| Formula | Space group | Functional | Result |
|---|---|---|---|
| ZnMgS2 | I-42d | LDA | volume of the conventional unit cell 321.8 Å³; number of formula units Z 4 |
| TiMoGe2Si2 | F222 | GGA-PBE | unit-cell volume 356.1 Å³; number of atoms in the cell 24 |
| gallium(III) phosphide | P-6m2 | LDA | unit cell volume (Z = 1) 33.72 Å³; volume per atom 16.86 Å³ |
| barium sulphate | P21/c | r²SCAN | conventional cell volume 366.2 Å³; number of formula units Z 4 |
| Sc3Se2S2 | C2/m | r²SCAN | cell volume V 298.5 Å³; number of formula units Z 2 |
| Sn3SiGe2N8 | Cm | r²SCAN | conventional cell volume 315.7 Å³; number of formula units Z 2 |
| hcp palladium | P63/mmc | r²SCAN | unit cell volume 29.99 Å³; number of atoms in the cell 2 |
| TiLa2O5 | Cmc21 | r²SCAN | unit cell volume (32 atoms) 499.8 Å³ |